formula; space group; case; functional; result
titanium tin sulfide (TiSn3S8); R-3m; (11-20) plane strained biaxially by -1%; DFT-r2SCAN; "energy relative to the unstrained cell 1.604 meV/atom; mean in-plane stress, positive in tension -1.032 GPa"
Sc2SiSe; R-3m; -; DFT-r2SCAN; "shear modulus 48.5 GPa; Young's modulus 121 GPa; Poisson ratio 0.25; density 3.96 g/cm³; hydrostatic bulk modulus 79.3 GPa; universal anisotropy index 0.64"
BeSe(110) (F-43m) with a La2Zr2O7(110) (Fd-3m) overlayer; -; -; r²SCAN+rVV10; "work of separation 1.06 J/m²; shortest distance across 1.54 Å; interface dipole -1.75 eV"
CaAl2S4; I422; -; DFT-r2SCAN; hole mass (harmonic mean over directions) 1.151 m_e